Simulation summary

crystal; symmetry; system; functional; remark; result
Zr8C3ON3; #166; -; r2SCAN; -; worst-axis resistivity scaling figure of merit ρ0 × λ 16.6 ×10⁻¹⁶ Ω m²
LaCu2PuO2Te2; #99; -; r²SCAN shifted to the HSE06 gap; -; "calculated excess of the optical onset over the energy gap 0.03 eV; direct absorption onset at α = 10 μm⁻¹ 3.56 eV; linear absorption coefficient (direct transitions, 589 nm) 4.5 per μm; ideal solar cell efficiency for a 0.5 μm thick absorber with direct absorption only 23.7 %"
WFeSi; F-43m; -; r2SCAN; -; "W phonon band center 164 cm^-1; Fe phonon band center 309 cm^-1; Si phonon band center 345 cm^-1"
grossular garnet Ca3Al2Si3O12; -; substitutional magnesium impurity at the aluminum site; r²SCAN with HSE06 band edges; further charges may be stable; "unpaired electron count at charge 0 1; unpaired electron count at charge -1 0.00"